Computed values

Q: What does SCAN give for aluminium orthovanadate (F-43m)?
A: The cell volume (24 atoms) is 503.2 Å³.

Q: What does DFT (PBEsol) give for Y2IrNiB2N2 (P-4m2)?
A: The unit cell volume (8 atoms) is 94.59 Å³.

Task: estimate the OFR2 result for CaMnF6 (Fm-3m).
Answer: conventional cell volume 525.0 Å³ and number of formula units Z 4

Task: estimate the r2SCAN+U result for LiCr2O4 (Fd-3m).
Answer: cell volume 552.7 Å³ and number of formula units Z 8

Task: estimate the r2SCAN meta-GGA result for Ir2B3 (P63/mmc).
Answer: cell volume (Z = 2) 101.5 Å³ and volume per atom 10.15 Å³

Q: What does HSE06 hybrid DFT give for La10ZnAgPb6 (P-31m)?
A: The unit cell volume is 585.4 Å³ and the number of formula units Z is 1.

Q: What does r2SCAN meta-GGA give for MgTiBr6 (R-3)?
A: The conventional cell volume (hexagonal axes, Z = 3) is 655.1 Å³.

Task: estimate the DFT (PBEsol) result for ScHf4N4 (I4/m).
Answer: cell volume (Z = 2) 228.0 Å³

Q: What does r2SCAN meta-GGA give for tungsten monocarbide (P63/mmc)?
A: The conventional cell volume (Z = 2) is 40.88 Å³ and the volume per atom is 10.22 Å³.

Task: estimate the MACE-MPA-0 (machine-learned potential) result for CuCNSe (R3m).
Answer: unit cell volume (hexagonal axes, 12 atoms) 237.8 Å³

Q: What does r2SCAN meta-GGA give for ZrTi3N4 (Pm-3m)?
A: The unit cell volume is 81.92 Å³, the number of formula units Z is 1 and the volume per atom is 10.24 Å³.

Task: estimate the PET-OMAD-S (machine-learned potential) result for rock-salt thallium monoiodide.
Answer: volume of the conventional unit cell (Z = 4) 324.6 Å³